At the r2SCAN level, K4NpO12Ta3 (space group Im-3m, No. 229) shows a saturation magnetic polarisation Js of 0.087 T.